Calculated properties

According to DFT-PBEsol, PtSi$_4$C$_4$Sn (space group P3m1) has a unit cell volume of 126.5 Å³ and a number of formula units Z of 1.

At the DFT-r2SCAN level, Ta2S5 (space group C2/c) shows a volume of the unit cell (28 atoms) of 615.7 Å³.

According to DFT-PBEsol, RuBi2 (space group Fm-3m) has a unit cell volume of 287.2 Å³, a number of formula units Z of 4 and a volume per atom of 23.93 Å³.

At the r2SCAN+rVV10 level, ordered AlSb$_{0.5}$P$_{0.5}$ (space group I$\bar{4}$2d) shows a unit-cell volume (16 atoms) of 390.1 Å³.